When beta′-molybdenum trioxide is calculated with DFT-PBEsol, the volume of the conventional unit cell is 436.1 Å³ and the number of atoms in the cell is 32.
When carbon (C) (No. 206) is calculated with GFN1-xTB (tight binding), the unit cell volume (16 atoms) is 86.36 Å³.
We ran DFT (r2SCAN) on RhNb₃Se₆ (No. 182) and found that its unit cell volume (20 atoms) is 398.4 Å³.
When potassium monofluorophosphate (K₂PO₃F) (No. 62) is calculated with DFT-PBEsol, the volume of the conventional unit cell is 454.1 Å³ and the number of atoms in the cell is 28.
We ran SevenNet-0 (machine-learned potential) on Sn₄Si₃ (No. 160) and found that its volume of the conventional unit cell (hexagonal axes, Z = 6) is 1207 Å³.
When ordered ZrBr₁.₅Cl₁.₅ (No. 6) is calculated with r2SCAN+rVV10, the unit-cell volume is 229.7 Å³, the number of atoms in the cell is 8 and the volume per atom is 28.71 Å³.
We ran DFT (r2SCAN) on SrPdSi (P213) and found that its unit cell volume (12 atoms) is 278.0 Å³ and its volume per atom is 23.17 Å³.
When BaCaPtGa (No. 160) is calculated with PET-OMAD-S (machine-learned potential), the cell volume V (hexagonal axes) is 381.6 Å³ and the number of atoms in the cell is 12.
We ran DFT (r2SCAN) on AuGaSe₂ (No. 156) and found that its conventional cell volume is 103.3 Å³ and its number of formula units Z is 1.
We ran DFT (r2SCAN) on ZnIn₂SnO₆ (No. 73) and found that its unit cell volume (80 atoms) is 990.4 Å³.
We ran HISS on MgPb₂SnS₄ (No. 10) and found that its cell volume (8 atoms) is 189.8 Å³.
We ran DFT-PBEsol on A15 V₃Ni and found that its volume of the conventional unit cell (Z = 2) is 97.92 Å³.
We ran DFT-PBEsol on K2Li2SeTe (P4mm) and found that its unit cell volume is 158.5 Å³, its number of formula units Z is 1 and its volume per atom is 26.42 Å³.
When Mo₅Ge₃ (No. 140) is calculated with DFT-PBEsol, the cell volume V (Z = 4) is 473.3 Å³.
When platinum (Pt) (No. 166) is calculated with TM, the volume of the conventional unit cell (hexagonal axes) is 136.1 Å³ and the number of atoms in the cell is 9.
When C15 Laves phase CeIr₂ is calculated with MACE-MPA-0 (a learned potential that was trained on PBE), at its own relaxed structure and not DFT's, the conventional cell volume (24 atoms) is 445.0 Å³ and the volume per atom is 18.54 Å³.
We ran r2SCAN+U on Li₂CdNiF₆ (No. 146) and found that its volume of the conventional unit cell (hexagonal axes) is 330.3 Å³ and its number of atoms in the cell is 30.
We ran SevenNet-l3i5 (machine-learned potential) on MgIr₂Sn₂ (No. 164) and found that its unit-cell volume (Z = 1) is 97.52 Å³ and its volume per atom is 19.50 Å³.
We ran r2SCAN+rVV10 on Sr2CuAuAs2 (Pmm2) and found that its cell volume V (6 atoms) is 140.2 Å³.
We ran DFT (r2SCAN) on brown-phase BaLa₂CuO₅ and found that its volume of the conventional unit cell (Z = 2) is 274.7 Å³.
When LuSc₂InN₄ (No. 47) is calculated with DFT (r2SCAN), the conventional cell volume is 97.71 Å³, the number of atoms in the cell is 8 and the volume per atom is 12.21 Å³.
We ran DFT (r2SCAN) on In₃HfF₉ (No. 9) and found that its cell volume V is 988.0 Å³, its number of atoms in the cell is 52 and its volume per atom is 19.00 Å³.
We ran DFT (r2SCAN) on Y₂TaNbSe₈ (No. 5) and found that its cell volume V is 598.6 Å³, its number of formula units Z is 2 and its volume per atom is 24.94 Å³.
When zinc-blende BeS (F-43m) is calculated with DFT (r2SCAN), the cell volume (Z = 4) is 115.9 Å³ and the volume per atom is 14.49 Å³.